Calculated properties

[r²SCAN+rVV10] NdSBr (#14): nearest neighbours (Nd–S) = 2.80 Å, nearest neighbours (Nd–Br) = 3.00 Å